| Compound | Symmetry | Theory | Result |
|---|---|---|---|
| Ca₅As₄P₄ | C2/m, no. 12 | r²SCAN | second-order elastic constant C46 10.4 GPa |
| ordered NiGa₀.₅Al₀.₅ | Fm3̄m, no. 225 | r²SCAN | second-order elastic constant C11 214 GPa; second-order elastic constant C12 161 GPa; second-order elastic constant C44 121 GPa |
| C₁₄H₁₈N₂Ni₂O₁₄ | P1̄, no. 2 | r2SCAN+U+rVV10 | second-order elastic constant C11 92.1 GPa; second-order elastic constant C12 31.8 GPa; second-order elastic constant C13 31.4 GPa; second-order elastic constant C22 38.2 GPa; second-order elastic constant C23 31.1 GPa; second-order elastic constant C33 44.3 GPa |
| CaRh₄As₂ | P4₂/mnm, no. 136 | r²SCAN | second-order elastic constant C11 222 GPa; second-order elastic constant C12 149 GPa; second-order elastic constant C13 133 GPa; second-order elastic constant C33 272 GPa; second-order elastic constant C44 61.9 GPa; second-order elastic constant C66 94.6 GPa |
| NbVRhPt | Pmmm | r²SCAN | second-order elastic constant C11 293 GPa; second-order elastic constant C12 160 GPa; second-order elastic constant C13 193 GPa; second-order elastic constant C22 423 GPa; second-order elastic constant C23 155 GPa; second-order elastic constant C33 313 GPa |
| La₂CuScS₅ | Pnma, no. 62 | r²SCAN | second-order elastic constant C44 47.3 GPa; second-order elastic constant C55 28.1 GPa; second-order elastic constant C66 44.5 GPa |
| Ti4BN2 | Cmcm | r²SCAN | second-order elastic constant C44 146 GPa; second-order elastic constant C55 151 GPa; second-order elastic constant C66 185 GPa |
| Co₂TeO₃ | C2/c, no. 15 | r2SCAN+U | second-order elastic constant C11 232 GPa; second-order elastic constant C12 70.7 GPa; second-order elastic constant C13 66.5 GPa; second-order elastic constant C22 76.5 GPa; second-order elastic constant C23 23.2 GPa; second-order elastic constant C33 53.2 GPa |